Computed values

HSE06 gives SrFeRuO6 (P312) (remark: doubtful: it includes the strain energy of another functional's geometry) an energy of mixing from SrRu2O6 and SrFe2O6 in the P-31m structure of -108.1 meV/atom.